r2SCAN gives BaPt4P6 (R-3) a magnetic moment per formula unit of 0.00 μB.